Calculated properties

## lithium monouranate (Li<sub>2</sub>UO<sub>4</sub>) in R-3m
r2SCAN+U results
unit cell volume (hexagonal axes, 21 atoms): 238.3 Å³

## Cs<sub>2</sub>ZnGe<sub>3</sub>S<sub>8</sub> in P2<sub>1</sub>/c
BLYP results
unit cell volume (56 atoms): 1915 Å³
volume per atom: 34.19 Å³

## BaLaCuO<sub>4</sub> in I4mm
DFT-r2SCAN results
unit cell volume (Z = 2): 196.2 Å³

## Zr<sub>3</sub>Ti<sub>2</sub>Mn<sub>3</sub> in P6<sub>3</sub>/mmc
DFT-r2SCAN results
unit cell volume (16 atoms): 289.9 Å³
volume per atom: 18.12 Å³

## Ba<sub>2</sub>SrIrS<sub>6</sub> in Fm-3m
GAM results
unit cell volume: 1080 Å³
number of formula units Z: 4
volume per atom: 27.01 Å³

## MnCu3In4 in I4/mmm
DFT-PBEsol results
unit cell volume (Z = 2): 261.8 Å³

## AlGeO<sub>3</sub> in P-31m
DFT-r2SCAN results
unit cell volume: 116.5 Å³
number of atoms in the cell: 10

## yttrium trichloride (YCl<sub>3</sub>) in P6<sub>3</sub>/mmc
r2SCAN+rVV10 results
unit cell volume: 253.1 Å³
number of formula units Z: 2